First-principles data

[r²SCAN] cerium disilicide in No. 141 (remark: the magnetic order is undecided): magnetic moment = 0.91 μB/formula unit
[LDA] SnMnNa2Se4 in No. 82: magnetic moment = 0.00 μB/formula unit
[r²SCAN+rVV10] MoBi12Sb11Te36 in No. 1 (remark: the magnetic order is undecided): magnetic moment = 3.0 μB/formula unit
[r²SCAN] IrTi6Sb in No. 200: magnetic moment = 0.00 μB/formula unit
[r²SCAN] ScNi3 in Pmc21 (remark: the magnetic order is undecided): magnetic moment = 0.6 μB/formula unit
[HSE06] Co8Ru in I4/mmm (remark: another spin order may be lower): magnetic moment = 17.37 μB/formula unit
[r²SCAN] Nb3Ba5O13 in No. 176: magnetic moment = 0.00 μB/formula unit
[r²SCAN] Ag3KSe2 in No. 12: magnetic moment = 0.00 μB/formula unit
[BEEF-vdW] MgCdCo2Te4 in I-4m2 (remark: another spin order may be lower): magnetic moment = 1.94 μB/formula unit
[r²SCAN] Ta2Hf7N9 in No. 225: magnetic moment = 0.00 μB/formula unit
[r²SCAN] Sc2GaB2 in Cmmm: magnetic moment = 0.00 μB/formula unit
[r²SCAN+rVV10] chalcopyrite InAuTe2: magnetic moment = 0.00 μB/formula unit